First-principles data

| formula | symmetry | method | result |
|---|---|---|---|
| GeSi2O6 | C2 | PET-OMAD-S (machine-learned potential) | cell volume V 235.8 Å³; number of formula units Z 2; volume per atom 13.10 Å³ |
| Sn8Sr7NaF48 | Fm-3m, #225 | r²SCAN0 | cell volume V (Z = 4) 5251 Å³ |
| SrMg2N2 | P-3m1 | HSE | cell volume V 71.25 Å³; number of formula units Z 1 |
| ZnAl2Se4 (zinc aluminum selenide) | I-4, #82 | r²SCAN+rVV10 | cell volume V (Z = 2) 332.5 Å³ |
| In3GaPSb3 | Cm | SevenNet-l3i5 (machine-learned potential) | cell volume V 512.6 Å³; number of atoms in the cell 16 |
| PbZrO3 (lead zirconate) | R-3c, #167 | GGA-PBEsol | cell volume V (hexagonal axes, 30 atoms) 419.1 Å³ |
| MgH2 | Pa-3 | GGA-PBE | cell volume V (12 atoms) 111.7 Å³ |
| AlGa2AgLa | Imm2, #44 | DFT-LDA | cell volume V 196.6 Å³; number of formula units Z 2 |
| α-zirconium nitride bromide | - | PBE+D3(BJ) | cell volume V 128.3 Å³; number of formula units Z 2 |
| GaZn3Sr4 | Pmm2, #25 | r²SCAN | cell volume V 249.4 Å³; number of atoms in the cell 8 |
| Cr2Nb2CN | P4mm, #99 | SevenNet-0 (machine-learned potential) | cell volume V 67.88 Å³; number of formula units Z 1; volume per atom 11.31 Å³ |
| Al2AgO3Cl | Cm, #8 | HSE12 | cell volume V (14 atoms) 206.8 Å³ |